Computed values

| crystal | symmetry | system | functional | remark | result | expt. |
|---|---|---|---|---|---|---|
| Ba3Ag4Ge4 | Immm | - | DFT-r2SCAN | - | optical absorption per unit volume of a small spherical particle in water between 400 and 700 nm 20 μm²/μm³; optical absorption per unit volume of a small spherical particle in water between 700 and 1350 nm 9.7 μm²/μm³ | - |
| monoclinic zirconia | - | fluorine-nitrogen pair (F$_\text{i}$–N$_\text{O}$) | DFT-HSE06 | N_O–F_i(+3) can rearrange into a lower defect; the host may rearrange around N_O–F_i(+3); N_O–F_i can rearrange into a lower defect; F_i can rearrange into a lower defect | pairing energy (N$_\text{O}^{+4}$ + F$_\text{i}^{-1}$ → (N$_\text{O}$–F$_\text{i}$)$^{+3}$, positive = bound) 2.26 eV | - |
| cubic NbNi$_5$ intermetallic | F$\bar{4}$3m | at 3 GPa | SCAN | - | computed electronic band gap 0.00 eV | - |
| monoclinic silver fluoride (Ag$_3$F$_8$) | P2$_1$/c | - | DFT-r2SCAN | - | stiffness coefficient c$_{46}$ 1.2 GPa | - |
| orthorhombic Ga$_2$In$_4$N$_3$As$_3$ | Pmm2 | - | PET-OMAD-S (machine-learned potential) | - | min. optical phonon freq. at Γ (imag. as negative) 39.88 cm^-1 | - |
| Sr3Pd2Ge4 | C2/m | - | DFT-r2SCAN | - | 450 nm reflectance 41 %; 550 nm reflectance 46 %; 633 nm reflectance 40 %; 650 nm reflectance 40 % | - |
| RhPtNiGa | F-43m | - | PET-OMat-S (machine-learned potential) | without LO-TO splitting | highest optical phonon frequency at Γ 205 cm^-1 | - |
| monoclinic ZrS$_2$Br$_2$ | C2/m | -1% biaxial strain in the (001) plane | r2SCAN+D3(BJ) | without LO-TO splitting | highest optical phonon frequency at Γ 558 cm^-1 | - |
| cubic barium neptunium oxide (Ba$_6$NpO$_8$) | Fm$\bar{3}$m | - | DFT-r2SCAN | - | E$_{form}$ -2.96 eV per atom | - |
| cubic TaCo$_2$Cu intermetallic | Fm$\bar{3}$m | - | MACE-MPA-0 (machine-learned potential) | - | Hill shear modulus 45.90 GPa; aggregate Young's modulus Y (VRH) 128.2 GPa; Poisson's ratio ν$_H$ in the Hill approximation 0.396 | - |
| BaSbSe2F | P4/nmm | - | r2SCAN+rVV10 shifted to the HSE06 gap | - | computed offset of the absorption onset above the band gap 0.00 eV; photon energy at which the direct absorption coefficient reaches 10 μm⁻¹ 0.68 eV; coefficient of direct absorption for 589 nm light 76 per μm; ideal solar cell efficiency for a 0.5 μm thick absorber with direct absorption only 5.4 % | - |
| orthorhombic barium nickel carbide (BaNiC$_2$) | Amm2 | at 300 K | DFT-r2SCAN | - | single-grain lattice thermal conductivity κ$_l$ (a axis, 100 nm grain) 4.9 W/(m·K); lattice thermal conductivity κ$_L$ of an individual 100 nm crystallite along the b axis 7.8 W/(m·K); lattice thermal conductivity along the c axis within a single 100 nm grain 8.1 W/(m·K) | - |
| MoPt | P4/mmm | - | DFT-r2SCAN | - | electronic density of states N(E$_F$) with SO coupling 0.56 per eV per atom | - |
| tetragonal YNb$_2$Fe$_2$ intermetallic | I4/mmm | - | DFT-r2SCAN | - | Y 4d partial density of states at the Fermi level per eV per Y atom 0.31; Nb 4d partial density of states at the Fermi level per eV per Nb atom 0.40; Fe 3d partial density of states at the Fermi level per eV per Fe atom 0.60 | - |
| tetragonal ordered Cd$_{0.5}$Zn$_{0.5}$GeP$_2$ | I$\bar{4}$ | substitutional lithium on the zinc site (Li$_\text{Zn}$), in the growth that favours it most | r2SCAN with HSE06 band edges | - | formation energy ΔE$_f$ with the Fermi level at the center of the bandgap 0.18 eV | - |
| magnesium metasilicate post-perovskite | - | - | DFT-r2SCAN | - | rigidity modulus 130 GPa; elastic modulus 326 GPa | MgSiO3 (perovskite, Pnma): shear modulus 177 GPa (298 K, Brillouin scattering); MgSiO3 (phase not stated): Young's modulus 90 GPa (ceramic) |
| Hg3BeTe4 | P-43m | - | r2SCAN+rVV10 and r2SCAN | - | longitudinal piezoelectric e constant maximised over direction 0.12 C/m2; absolute value of the hydrostatic piezoelectric charge coefficient 0.0 pC/N; highest longitudinal piezoelectric coefficient g 14.6 mV m/N; highest thickness coupling coefficient k_t² 0.1 %; maximum squared thickness-shear coupling factor 0.3 %; maximum e$_{31}$,f 0.10 C/m2 | - |
| CrCoSi2 | P21 | - | DFT-HSE06 | - | computed E$_g$ (one spin channel) 1.59 eV | - |
| ilmenite-type zinc metastannate | R$\bar{3}$ | - | Boltzmann equation in the hybrid HSE06 | - | κ$_C$/(κ$_P$ + κ$_C$) at 300 K (phonon BTE, HSE06) 5.63 %; ratio of κ$_L$ along the most conductive direction to that along the least conductive at 300 K (Boltzmann transport, HSE06) 1.45; smallest principal value of the HSE06 BTE lattice thermal conductivity tensor at 300 K 4.96 W/(m·K); mode-averaged relative phonon linewidth ⟨Γ/ω⟩ (HSE06 + BTE, 300 K) 2.41 %; average lattice thermal conductivity at 300 K from the Boltzmann transport equation (HSE06) 6.44 W/(m·K); HSE06 mean lattice thermal conductivity κ$_{lat}$ at 300 K including boundary scattering in 20 nm grains 2.82 W/(m·K) | - |
| Ba2Pd4PtBi3 | P-4m2 | - | r2SCAN+rVV10 | - | minimum Pd–Bi interatomic distance 2.73 angstrom; minimum Pd–Pt interatomic distance 2.73 angstrom; minimum Ba–Pt interatomic distance 3.54 angstrom | - |
| tetragonal nickel palladium fluoride (Ni$_2$PdF$_6$) | P4$_2$/mnm | - | r2SCAN+U shifted to the HSE06 gap | - | static refractive index n(0) 1.62; electronic dielectric constant 2.64; refractive index n (λ = 589 nm) 1.64; optical birefringence (λ → ∞) 0.028; birefringence at 589 nm 0.029; Abbe number (ν$_d$) 41 | - |
| monoclinic chromium niobium oxide (CrNbO$_5$) | P2$_1$/c | - | r2SCAN+U+rVV10 | - | computed electronic band gap 1.76 eV | - |
| orthorhombic potassium gold uranium telluride (KAuUTe$_3$) | Cmcm | - | r2SCAN+rVV10 | - | cell volume per atom 32.0 Å³/atom | - |
| orthorhombic Lu$_2$Cu$_2$SrPbSe$_6$ | Amm2 | - | DFT-HSE06 | - | cell volume per atom 23.8 Å³/atom | - |
| triclinic lithium tantalum oxide (Li$_8$Ta$_2$O$_9$) | P$\bar{1}$ | - | DFT-r2SCAN | - | static dielectric constant κ 16.6 | - |
| trigonal ZrSn$_2$S$_4$Se$_2$ | P3m1 | - | r2SCAN+D3(BJ) | - | min. optical phonon freq. at Γ (imag. as negative) 21.16 cm^-1 | - |
| amorphous aluminum hafnium lanthanum oxynitride (Al$_{0.67}$Hf$_{0.17}$La$_{0.16}$O$_{0.76}$N$_{0.55}$) | - | - | r2SCAN+rVV10 | a learned potential made the glass | density ρ 5.13 g/cm³ | - |
| orthorhombic Y$_2$MgIr$_2$ intermetallic | Immm | - | DFT-r2SCAN | - | Y-site V$_{zz}$ -6.25 ×10²¹ V/m²; EFG asymmetry parameter η at the Y site 0.24; Mg-site V$_{zz}$ 3.46 ×10²¹ V/m²; EFG asymmetry parameter η at the Mg site 0.53; Mg quadrupolar coupling constant C$_Q$ (absolute value) 16.7 MHz; highest Mg NQR frequency 4.76 MHz | - |
| VOF3 | Pc | at 300 K | r2SCAN+rVV10 | - | median free path of the heat carriers 3.5 nm; v$_{median}$ of heat-carrying phonons 2.1 km/s; median relaxation time of heat-carrying phonons 1.6 ps | - |
| trigonal TlSn$_4$ intermetallic | P$\bar{3}$m1 | - | DFT-r2SCAN | - | cell volume per atom 34.4 Å³/atom | - |
| cubic VMo$_3$ intermetallic | Fm$\bar{3}$m | - | DFT-PBEsol | - | cell volume per atom 14.7 Å³/atom | - |
| rhombohedral zinc platinum oxide (ZnPtO$_3$) | R$\bar{3}$ | - | DFT-r2SCAN | - | cohesive energy including spin-orbit coupling 4.06 eV per atom | - |